Simulation summary

- Cu₂MgGeSe₄ [I4̄2m], free holes: HSE06 with spin–orbit coupling S (300 K, doping 1e+18 cm⁻³) 508 uV/K, S (300 K, doping 1e+19 cm⁻³) 314 uV/K, S (300 K, doping 1e+20 cm⁻³) 144 uV/K, S (300 K, doping 1e+21 cm⁻³) 59 uV/K
- Cu₂GaAlO₄ [P3̄m1], free holes: r²SCAN with spin–orbit coupling S (300 K, doping 1e+18 cm⁻³) 852 uV/K, S (300 K, doping 1e+19 cm⁻³) 654 uV/K, S (300 K, doping 1e+20 cm⁻³) 455 uV/K, S (300 K, doping 1e+21 cm⁻³) 253 uV/K
- Sc₂Ir₅SiB₂ [P4/mbm], free holes: r²SCAN with spin–orbit coupling (remark: The undoped crystal's own electrons and holes change the coefficient by 10 μV/K or more up to 10²¹ per cm³ at 300 K, up to 10²¹ at 600 K and up to 10²¹ at 900 K, and the second set's often at heavier doping and lower temperature too. Those values, of which some even have their sign reversed, hang on the overlap, and on giving electrons and holes the same relaxation time. r2SCAN can close a real gap. HSE06 gives these bands no gap) S (300 K, doping 1e+18 cm⁻³) -20 uV/K, S (300 K, doping 1e+19 cm⁻³) -20 uV/K, S (300 K, doping 1e+20 cm⁻³) -21 uV/K, S (300 K, doping 1e+21 cm⁻³) -29 uV/K
- ZnBeSe₂ [I4̄2d], free holes: HSE06 with spin–orbit coupling S (300 K, doping 1e+18 cm⁻³) 493 uV/K, S (300 K, doping 1e+19 cm⁻³) 298 uV/K, S (300 K, doping 1e+20 cm⁻³) 129 uV/K, S (300 K, doping 1e+21 cm⁻³) 43 uV/K
- SrMg₂Sb₂ [P3̄m1], free holes: HSE06 with spin–orbit coupling S (300 K, doping 1e+18 cm⁻³) 430 uV/K, S (300 K, doping 1e+19 cm⁻³) 236 uV/K, S (300 K, doping 1e+20 cm⁻³) 83 uV/K, S (300 K, doping 1e+21 cm⁻³) 23 uV/K
- AgCuCdSnSe4 [I-4], holes: r²SCAN with spin–orbit coupling (remark: The undoped crystal's own electrons and holes change the coefficient by 10 μV/K or more up to 10¹⁹ per cm³ at 300 K, up to 10²⁰ at 600 K and up to 10²⁰ at 900 K, and the second set's often at heavier doping and lower temperature too. Those values, of which some even have their sign reversed, hang on the gap, and on giving electrons and holes the same relaxation time. r2SCAN usually makes a gap too narrow. HSE06 gives these bands a gap of 0.56 eV) S (300 K, doping 1e+18 cm⁻³) -42 uV/K, S (300 K, doping 1e+19 cm⁻³) 202 uV/K, S (300 K, doping 1e+20 cm⁻³) 165 uV/K, S (300 K, doping 1e+21 cm⁻³) 71 uV/K
- Rb₄OBr₂ [I4/mmm], conduction electrons: HSE06 with spin–orbit coupling S (300 K, doping 1e+18 cm⁻³) -377 uV/K, S (300 K, doping 1e+19 cm⁻³) -190 uV/K, S (300 K, doping 1e+20 cm⁻³) -57 uV/K
- C₆H₃Li₂N₃O₇ [P2₁], conduction electrons: HSE06 with spin–orbit coupling S (300 K, doping 1e+18 cm⁻³) -677 uV/K, S (300 K, doping 1e+19 cm⁻³) -479 uV/K, S (300 K, doping 1e+20 cm⁻³) -282 uV/K, S (300 K, doping 1e+21 cm⁻³) -100 uV/K